## Li-Mg-Pb compound Li2MgPb5 (space group C2/m)
r2SCAN meta-GGA results
net moment m per formula unit: 0.00 μB

## Pb1 S3 Te1 (space group Pnma)
r²SCAN+rVV10 results
total spin moment per formula unit: 0.00 μB

## Ba-Y-Mg compound Ba3YMg4 (space group P4/mmm)
r2SCAN meta-GGA results
magnetic moment: 0.2 μB per formula unit

## Cu1 P1 S1 Si1 (space group Pmn2_1)
r2SCAN meta-GGA results
total spin moment: 0.00 μB per formula unit